{"formula": "YBiCoO6", "sg": "P-1", "xc": "r2SCAN+U+rVV10", "volume of the unit cell [Å³]": 479.9, "number of formula units Z": 4}